Calculated properties

| Crystal | Symmetry | System | Functional | Remark | Result |
|---|---|---|---|---|---|
| Co3GaSnS2 | R-3m, no. 166 | - | DFT-HSE06 | doubtful: the step to a band edge, which was taken from another method's bands, may not hold here | computed minimum direct band gap 0.727 eV |
| MoSeTe | P2_1/m, no. 11 | isolated sheet, 1L nanosheet | PBE+D3(BJ) | - | cleavage energy 0.53 J/m^2 |